Calculated properties

We ran PET-MAD-S 1.6 (machine-learned potential) on AgAsK₂ in P6₃/mmc, hexagonal and found that its unit cell volume is 231.3 Å³, its number of formula units Z is 2 and its volume per atom is 28.91 Å³.